{"formula": "RbCu2VS4", "sg": "No. 40", "case": "Va_Rb defect, growth conditions giving the lowest defect formation energy", "xc": "r2SCAN with HSE06 band edges", "remark": "further charges may be stable", "formation energy E_f of the defect with charge -1 for a Fermi level at the top of the valence band [eV]": 1.28}
{"formula": "BaLu2O4", "sg": "No. 62", "case": "H_i defect, growth conditions giving the lowest defect formation energy", "xc": "r2SCAN with HSE06 band edges", "formation energy E_f of the defect with charge +1 for a Fermi level at the top of the valence band [eV]": -1.54, "formation energy E_f of the defect with charge -1 for a Fermi level at the top of the valence band [eV]": 5.68}
{"formula": "orthorhombic Cu3AsS4", "case": "As_Cu defect, lattice site 2a (0 0.16 0), growth environment most favourable for its incorporation", "xc": "r2SCAN with HSE06 band edges", "remark": "further charges may be stable", "formation energy E_f of the defect with charge 0 for a Fermi level at the top of the valence band [eV]": 2.11}
{"formula": "pyrite PtP2", "case": "Si_P defect, growth conditions giving the lowest defect formation energy", "xc": "r2SCAN with HSE06 band edges", "formation energy E_f of the defect with charge 0 for a Fermi level at the top of the valence band [eV]": 0.83, "formation energy E_f of the defect with charge -1 for a Fermi level at the top of the valence band [eV]": 0.83}
{"formula": "Cu2P7", "sg": "No. 12", "case": "Se_P defect, Wyckoff position 8j (0.12, 0.34, 0.17), chemical potential limit giving the lowest defect formation energy", "xc": "r2SCAN with HSE06 band edges", "formation energy E_f of the defect with charge +1 for a Fermi level at the top of the valence band [eV]": 0.44, "formation energy E_f of the defect with charge 0 for a Fermi level at the top of the valence band [eV]": 0.91, "formation energy E_f of the defect with charge -1 for a Fermi level at the top of the valence band [eV]": 1.89}
{"formula": "CuInSiS4", "sg": "I-4", "case": "Cu on In's site, in the growth that favours it most", "xc": "r2SCAN with HSE06 band edges", "formation energy E_f of the defect with charge -2 for a Fermi level at the top of the valence band [eV]": 3.63}
{"formula": "BeSeO3·H2O", "sg": "P212121", "case": "Cu on Be's site, in the growth that favours it most", "xc": "r2SCAN with HSE06 band edges", "formation energy E_f of the defect with charge +1 for a Fermi level at the top of the valence band [eV]": -0.15, "formation energy E_f of the defect with charge 0 for a Fermi level at the top of the valence band [eV]": 0.88, "formation energy E_f of the defect with charge -1 for a Fermi level at the top of the valence band [eV]": 4.39, "formation energy E_f of the defect with charge -2 for a Fermi level at the top of the valence band [eV]": 9.34}
{"formula": "HgZnTe2", "sg": "No. 115", "case": "F_Te defect, growth conditions giving the lowest defect formation energy", "xc": "r2SCAN+rVV10 with HSE06 band edges", "formation energy E_f of the defect with charge +1 for a Fermi level at the top of the valence band [eV]": 0.93, "formation energy E_f of the defect with charge -1 for a Fermi level at the top of the valence band [eV]": 1.90, "formation energy E_f of the defect with charge -2 for a Fermi level at the top of the valence band [eV]": 3.46, "formation energy E_f of the defect with charge -3 for a Fermi level at the top of the valence band [eV]": 4.27}